Computed values

According to r²SCAN, ZnCdHgO3 in C2/m, #12 (remark: doubtful: the cell and its end members may not have kept one structure) has an excess enthalpy over a mechanical mixture of R-3m Cd2HgO3 and R-3m Zn2HgO3 of 32.88 meV/atom.